Crystal  Symmetry  System  Method  Remark  Seebeck coefficient at 900 K (doping 1e+18 per cm³) [μV/K]  Seebeck coefficient at 900 K (doping 1e+19 per cm³) [μV/K]  Seebeck coefficient at 900 K (doping 1e+20 per cm³) [μV/K]  Seebeck coefficient at 900 K (doping 1e+21 per cm³) [μV/K]
SrPtSi  P213  holes  r2SCAN + spin-orbit coupling  The undoped crystal's own electrons and holes change the coefficient by 10 μV/K or more up to 10²¹ per cm³ at 300 K, up to 10²¹ at 600 K and up to 10²¹ at 900 K, and the second set's often at heavier doping and lower temperature too. Those values hang on the overlap, and on giving electrons and holes the same relaxation time. HSE06 gives these bands no gap  21  21  21  22
Sm4N2S3  C2/m  hole carriers  HSE06 hybrid DFT  -  657  459  266  104
tetragonal ADA (monoammonium arsenate)  -  hole carriers  r2SCAN + spin-orbit coupling  The holes are so heavy that they may hop rather than move in bands, which the calculation assumes  884  686  487  288
C6H8AgIN2  P-1  electrons  HSE06 + spin-orbit coupling  -  -714  -516  -318  -125